r2SCAN+U gives Sr2CoReO6 (space group P21/c) a b-axis hole mass mh,b of 1.1 mₑ, a m* of holes at 17° from the a-axis of 1.7 mₑ and a hole effective mass at 17 degrees from the direction perpendicular to the ab plane of 4.3 mₑ.

r²SCAN predicts that tetragonal Ra3SrCa2Mo2O12 (space group P-4m2) has an ab-plane hole mass of 2.7 mₑ and a mh* along c of 2.8 mₑ.

r2SCAN+rVV10 gives orthorhombic Cs2HfTe3 (space group Cmcm) a mh* along c of 0.13 mₑ, a b-axis hole mass mh,b of 4.6 mₑ and a hole effective mass along the a axis of 39 mₑ.

r2SCAN+rVV10 gives monoclinic NaScCl4 (space group C2/c) a hole effective mass along the a axis of 1.2 mₑ, a b-axis hole mass mh,b of 3.4 mₑ and a hole effective mass mh* normal to the (001) plane of 16 mₑ.

r2SCAN+rVV10 gives tetragonal CdIn2GeAs4 (space group I-42m) an ab-plane hole mass of 0.39 mₑ and a mh* along c of 0.24 mₑ.

r2SCAN+rVV10 gives triclinic C13H16I2N4O (space group P-1) a mh* along c of 2.3 mₑ and an effective mass of holes at an angle of 17° to [110] of 20 mₑ.

r2SCAN+U predicts that monoclinic Sr3NiScO6 (space group C2/c) has a hole effective mass mh* normal to the (001) plane of 1.9 mₑ, a hole effective mass along the a axis of 8.4 mₑ and a b-axis hole mass mh,b of 12 mₑ.

r2SCAN+U+rVV10 predicts that monoclinic MoS2Br12 (space group C2/m) has a hole effective mass along a* of 1.4 mₑ, a b-axis hole mass mh,b of 2.2 mₑ and a mh* along c of 3.8 mₑ.

r²SCAN predicts that Ag2Co2NpS6 (space group C2/m) has an effective mass of holes at an angle of 10° to [101] of 0.94 mₑ, a b-axis hole mass mh,b of 1.2 mₑ and an effective mass of holes at an angle of 3° to [10−1] of 4.7 mₑ.

r2SCAN+rVV10 gives triclinic C8H13NO3 (space group P-1) a mh at 9° to [001] of 3.3 mₑ, a hole effective mass at 11° from the normal to the bc plane of 8.7 mₑ and a mh* (3° from b*) of 35 mₑ.

r2SCAN+U gives orthorhombic Sr2MnTiO5 (space group Ima2) a mh* along c of 2.9 mₑ and a hole effective mass along the a axis of 15 mₑ.

r2SCAN+rVV10 predicts that trigonal ordered WTe0.5Se1.5 (space group P3m1) has an ab-plane hole mass of 0.84 mₑ and a mh* along c of 2.3 mₑ.